First-principles data

Zr3Fe2Zn3 [P-62m, hexagonal] by r2SCAN with spin–orbit coupling => orbital magnetic moment of iron with spins along the a axis 0.045 Bohr magnetons